Simulation summary

crystal & symmetry & case & functional & result & lab value \\
\hline
CsKSnF4 & Pnma & - & r2SCAN & ρ 4.01 g/cm^3; energy above the convex hull of competing phases 33 meV atom⁻¹; atomization energy per atom 3.93 eV per atom & - \\
Li5H4F & R3m & - & DD-r2SCANH & calculated energy band gap 7.4 eV & - \\
YBiPoSe2 & P63mc & - & optB86b-vdW & ρ 7.21 g/cm^3 & - \\
Ni3O2(OH)4 & C2/m & - & r2SCAN & E_f -1.1 eV per atom & - \\
gamma-copper monoiodide & - & - & GLLB-SC & average electron effective mass 0.17 mₑ & electron mass = 0.33 m_e (from emission band temperature shift, exciton-electron collision emission) \\
LiAsH6 & R-3 & - & PET-MAD-S 1.6+D3(BJ) (machine-learned potential) & softest optical mode frequency at q = 0 (negative if unstable) 258.4 cm⁻¹ & - \\
La2FeAs4 & Fmm2 & double counting: fixed, kelvin: 600 & PBEsol+DMFT at 600 K with a fixed double counting & magnetic-ion character at the poorer band edge in DMFT, set to 0 if gapless or if a wide band determines the gap 0.0 % & - \\
TiAl2 & I4/mmm & - & r2SCAN & mean density of states in a window of roughly ±0.2 eV centred on EF 0.476 states/eV per atom; Fermi velocity averaged over the Fermi surface 4.823 10⁵ m/s & - \\